Calculated properties

DFT-r2SCAN gives ZnBa2Se3 (Pnma, no. 62) a bulk elastic modulus of 39 GPa.
DFT-r2SCAN predicts that CaNiAl9 (P63/mmc) has a bulk elastic modulus of 80 GPa.
DFT-r2SCAN predicts that Cu3SbS3 (P212121, no. 19) has a bulk elastic modulus of 46 GPa.
DFT-r2SCAN gives CoHfGe (Pnma, no. 62) a bulk elastic modulus of 164 GPa.
DFT-r2SCAN predicts that Au2MgSc (P4/mmm, no. 123) has a bulk elastic modulus of 96 GPa.
DFT-r2SCAN gives Cd4CuSe5 (I-4m2, no. 119) a bulk elastic modulus of 54 GPa.
SevenNet-0 (machine-learned potential) gives NiSrTeO6 (P312, no. 149) a bulk elastic modulus of 87 GPa.
DFT-r2SCAN gives ZnZr3 (P4/mmm, no. 123) a bulk elastic modulus of 100 GPa.
DFT-r2SCAN gives Al2MnTi (P4/mmm, no. 123) a bulk elastic modulus of 100 GPa.
DFT-PBEsol gives HfY2MgO6 (R-3, no. 148) a bulk elastic modulus of 112 GPa.
DFT-r2SCAN gives LiLaCe2N4 (Cmcm) a bulk elastic modulus of 134 GPa.
DFT-r2SCAN gives TmRbO2 (R-3m, no. 166) a bulk elastic modulus of 95 GPa.
DFT-r2SCAN gives TiNi4P2 (P42/mnm) a bulk elastic modulus of 208 GPa.
PET-MAD-S 1.6 (machine-learned potential) gives Mg3RbKGeP4 (P2, no. 3) a bulk elastic modulus of 26 GPa.
DFT-r2SCAN gives RbBS3 (P21/c) a bulk elastic modulus of 19 GPa.
r²SCAN+U gives Co2CdBa3O6 (Pnma, no. 62) a bulk elastic modulus of 92 GPa.
r²SCAN+rVV10 gives CuPt3As8 (R-3, no. 148) a bulk elastic modulus of 138 GPa.
DFT-HSE06 gives Ca4BiS2Cl (I4/mmm) a bulk elastic modulus of 44 GPa.
DFT-r2SCAN predicts that spinel cadmium thiochromite (Fd-3m, no. 227) has a bulk elastic modulus of 89 GPa.
DFT-PBEsol gives AlCo2Ru (Fm-3m, no. 225) a bulk elastic modulus of 217 GPa.
PET-MAD-S 1.6 (machine-learned potential) predicts that Rh3NbB (Pm-3m, no. 221) has a bulk elastic modulus of 228 GPa.
r²SCAN+U gives VInMnF6 (C2, no. 5) a bulk elastic modulus of 34 GPa.
DFT-r2SCAN gives YV7S14 (P-3) a bulk elastic modulus of 47 GPa.
DFT-r2SCAN gives AgCuTi (P4/nmm, no. 129) a bulk elastic modulus of 124 GPa.
r²SCAN+rVV10 predicts that Y2ScTe3 (Immm) has a bulk elastic modulus of 68 GPa.
DFT-r2SCAN predicts that SnPtLu (P-62m, no. 189) has a bulk elastic modulus of 126 GPa.
DFT-PBEsol gives Ca3La2 (R-3m) a bulk elastic modulus of 22 GPa.
DFT-r2SCAN gives MoTa3C4 (I4/mmm, no. 139) a bulk elastic modulus of 340 GPa.
DFT-r2SCAN predicts that SnIn2Pt2IrY3 (Amm2, no. 38) has a bulk elastic modulus of 115 GPa.
DFT-r2SCAN gives Lu2I5Cl (F222, no. 22) a bulk elastic modulus of 6 GPa.
r²SCAN+U predicts that TaCrMg2O6 (P21/m, no. 11) has a bulk elastic modulus of 191 GPa.
DFT-r2SCAN predicts that GaSc2N3 (Cmc21, no. 36) has a bulk elastic modulus of 161 GPa.